Computed values

chalcopyrite zinc silicon arsenide, electrons in the conduction band; PBEsol on HSE06 bands+SOC (remark: The power factor isn't converged with the carriers' mesh of wavevectors); carrier drift mobility in the a direction at 300 K: 620 cm²/(V s); carrier drift mobility in the c direction at 300 K: 300 cm²/(V s)